When SnCu2Ba (space group R-3m, rhombohedral) (at the lattice parameters of BaAu2Sn) is calculated with DFT (r2SCAN) (remark: doubtful), the bare c-axis plasma frequency ωp,c is 1.950 eV.
We ran DFT (r2SCAN) on Al3NiCoRu (space group P4mm, tetragonal) (biaxially strained by -2% in the (001) plane) (remark: doubtful) and found that its bare c-axis plasma frequency ωp,c is 3.479 eV.